Computed values

r2SCAN+U+rVV10 predicts that Cs2CaFeI6 (C2/m) has an energy above hull (E<sub>hull</sub>) of 11 meV/atom, a calculated density of 4.51 g cm⁻³ and a ΔH<sub>f</sub> (incl. SOC) of -1.404 eV atom⁻¹. r2SCAN+U+rVV10 predicts that NiPNO5 (Pmn21) has an energy above hull (E<sub>hull</sub>) of 230 meV/atom and a calculated density of 2.76 g cm⁻³. r2SCAN+rVV10 gives rhombohedral EuCs<sub>4</sub>Cl<sub>6</sub> (R-3c, rhombohedral) an energy above hull (E<sub>hull</sub>) of 7 meV/atom, a cohesive energy per atom of 3.69 eV atom⁻¹ and a calculated density of 3.66 g cm⁻³. DFT (r2SCAN) predicts that 2H-LiNbS2 (P63/mmc) has an energy above hull (E<sub>hull</sub>) of 0.0 meV/atom, a cohesive energy per atom of 4.98 eV atom⁻¹ and a calculated density of 4.29 g cm⁻³. DFT (r2SCAN) gives monoclinic NaGeOsO<sub>5</sub> (C2/c, monoclinic) an energy above hull (E<sub>hull</sub>) of 0.0 meV/atom, a cohesive energy per atom of 5.00 eV atom⁻¹, a calculated density of 6.27 g cm⁻³ and a ΔH<sub>f</sub> (incl. SOC) of -1.589 eV atom⁻¹. r2SCAN+rVV10 gives tetragonal VPdRbS<sub>4</sub> (I4/mcm, tetragonal) an energy above hull (E<sub>hull</sub>) of 0.0 meV/atom, a cohesive energy per atom of 4.20 eV atom⁻¹ and a calculated density of 3.17 g cm⁻³. r2SCAN+rVV10 predicts that orthorhombic GaNaRb<sub>2</sub>As<sub>2</sub> (Ibam, orthorhombic) has an energy above hull (E<sub>hull</sub>) of 0.0 meV/atom, a cohesive energy per atom of 2.63 eV atom⁻¹ and a calculated density of 4.00 g cm⁻³. DFT (r2SCAN) gives monoclinic Ba<sub>4</sub>GaCN<sub>5</sub> (P2<sub>1</sub>/c, monoclinic) an energy above hull (E<sub>hull</sub>) of 0.0 meV/atom, a cohesive energy per atom of 4.68 eV atom⁻¹ and a calculated density of 5.36 g cm⁻³. DFT (r2SCAN) gives monoclinic In<sub>2</sub>YK<sub>3</sub>O<sub>6</sub> (C2/m, monoclinic) an energy above hull (E<sub>hull</sub>) of 23 meV/atom, a cohesive energy per atom of 4.57 eV atom⁻¹ and a calculated density of 4.91 g cm⁻³. r2SCAN+rVV10 gives monoclinic CeLi<sub>2</sub>I<sub>8</sub> (C2/m, monoclinic) an energy above hull (E<sub>hull</sub>) of 92 meV/atom, a cohesive energy per atom of 2.76 eV atom⁻¹, a calculated density of 3.95 g cm⁻³ and a ΔH<sub>f</sub> (incl. SOC) of -1.004 eV atom⁻¹. DFT (r2SCAN) gives tetragonal ZnEuSbF (P4/nmm, tetragonal) an energy above hull (E<sub>hull</sub>) of 0.0 meV/atom, a cohesive energy per atom of 3.69 eV atom⁻¹, a calculated density of 6.99 g cm⁻³ and a ΔH<sub>f</sub> (incl. SOC) of -1.916 eV atom⁻¹. r2SCAN+rVV10 gives trigonal HgPbBaCl<sub>6</sub> (P-31c, trigonal) an energy above hull (E<sub>hull</sub>) of 91 meV/atom, a cohesive energy per atom of 3.24 eV atom⁻¹, a calculated density of 4.39 g cm⁻³ and a ΔH<sub>f</sub> (incl. SOC) of -1.649 eV atom⁻¹.